First-principles data

formula  symmetry  functional  result  observed
GaB2P3  P3m1  PBEsol  c44 77.66 GPa; Poisson's ratio from the Hill-averaged bulk and shear moduli 0.220; Vickers hardness (empirical model) 12.79 GPa; speed of sound (longitudinal, polycrystalline) 8.090 km s⁻¹; vt (polycrystal) 4.844 km s⁻¹; Debye temperature from elastic constants 660.0 K  -
AgCuGa2Se4  I-4  r2SCAN  c44 31.95 GPa; Poisson's ratio from the Hill-averaged bulk and shear moduli 0.332; speed of sound (longitudinal, polycrystalline) 4.143 km s⁻¹; vt (polycrystal) 2.079 km s⁻¹; Debye temperature from elastic constants 243.1 K  -
Zn4MnSe4Te  I-4  HSE06  c44 33.24 GPa; highest spin moment of any atom 4.557 μB; Poisson's ratio from the Hill-averaged bulk and shear moduli 0.310; speed of sound (longitudinal, polycrystalline) 4.189 km s⁻¹; vt (polycrystal) 2.196 km s⁻¹; Debye temperature from elastic constants 250.7 K  -
Ca2CN2H2  P-3m1  PET-OMat-S (machine-learned potential)  c44 17.20 GPa; Poisson's ratio from the Hill-averaged bulk and shear moduli 0.297; speed of sound (longitudinal, polycrystalline) 6.802 km s⁻¹; vt (polycrystal) 3.657 km s⁻¹; Debye temperature from elastic constants 502.6 K  -
RbMgTeI  P3m1  PET-OMAD-S (machine-learned potential)  c44 4.88 GPa; Poisson's ratio from the Hill-averaged bulk and shear moduli 0.346; speed of sound (longitudinal, polycrystalline) 2.772 km s⁻¹; vt (polycrystal) 1.346 km s⁻¹; Debye temperature from elastic constants 132.5 K  -
zinc-blende CdSe  F-43m  r2SCAN  c44 22.6 GPa; c66 22.6 GPa  -
Ca4PbTe5  I4/mmm  PET-MAD-S 1.6 (machine-learned potential)  c44 18.21 GPa; Poisson's ratio from the Hill-averaged bulk and shear moduli 0.243; speed of sound (longitudinal, polycrystalline) 3.833 km s⁻¹; vt (polycrystal) 2.233 km s⁻¹; Debye temperature from elastic constants 229.8 K  -
hexagonal VB2  -  PET-OMat-S (machine-learned potential)  c44 210.9 GPa; Poisson's ratio from the Hill-averaged bulk and shear moduli 0.170; speed of sound (longitudinal, polycrystalline) 10.70 km s⁻¹; vt (polycrystal) 6.748 km s⁻¹; Debye temperature from elastic constants 1112 K  Debye temperature 810 K (calorimetric, low temperature, acoustic modes only convention, low-temperature heat capacity)
V2Rh3Ir3  P-6m2  PET-MAD-S 1.6 (machine-learned potential)  c44 129.2 GPa; Poisson's ratio from the Hill-averaged bulk and shear moduli 0.253; speed of sound (longitudinal, polycrystalline) 5.595 km s⁻¹; vt (polycrystal) 3.220 km s⁻¹; Debye temperature from elastic constants 445.5 K  -
Ti3Fe2Ag  P4/mmm  PET-OMat-S (machine-learned potential)  c44 50.03 GPa; Poisson's ratio from the Hill-averaged bulk and shear moduli 0.334; speed of sound (longitudinal, polycrystalline) 5.487 km s⁻¹; vt (polycrystal) 2.737 km s⁻¹; Debye temperature from elastic constants 375.6 K  -
TaTiN2  P321  PET-OMAD-S (machine-learned potential)  c44 173.0 GPa; Poisson's ratio from the Hill-averaged bulk and shear moduli 0.255; speed of sound (longitudinal, polycrystalline) 6.942 km s⁻¹; vt (polycrystal) 3.981 km s⁻¹; Debye temperature from elastic constants 596.7 K  -
LiCa2AgCl6  R3  PET-MAD-S 1.6 (machine-learned potential)  c44 13.64 GPa; Poisson's ratio from the Hill-averaged bulk and shear moduli 0.343; speed of sound (longitudinal, polycrystalline) 4.177 km s⁻¹; vt (polycrystal) 2.041 km s⁻¹; Debye temperature from elastic constants 234.8 K  -
Ag3C  P6_322  PET-OMat-S (machine-learned potential)  c44 24.78 GPa; Poisson's ratio from the Hill-averaged bulk and shear moduli 0.388; speed of sound (longitudinal, polycrystalline) 3.638 km s⁻¹; vt (polycrystal) 1.554 km s⁻¹; Debye temperature from elastic constants 208.8 K  -
Zr5MoC2N4  P-6m2  PET-OMAD-S (machine-learned potential)  c44 112.2 GPa; Poisson's ratio from the Hill-averaged bulk and shear moduli 0.264; speed of sound (longitudinal, polycrystalline) 7.359 km s⁻¹; vt (polycrystal) 4.169 km s⁻¹; Debye temperature from elastic constants 608.5 K  -
LaCuAlSi2  I4mm  PET-OMat-S (machine-learned potential)  c44 62.73 GPa; Poisson's ratio from the Hill-averaged bulk and shear moduli 0.310; speed of sound (longitudinal, polycrystalline) 5.181 km s⁻¹; vt (polycrystal) 2.718 km s⁻¹; Debye temperature from elastic constants 341.9 K  -
GdSiO  R-3m  MACE-MPA-0 (machine-learned potential)  c44 68.39 GPa; Poisson's ratio from the Hill-averaged bulk and shear moduli 0.261; speed of sound (longitudinal, polycrystalline) 5.718 km s⁻¹; vt (polycrystal) 3.251 km s⁻¹; Debye temperature from elastic constants 412.4 K  -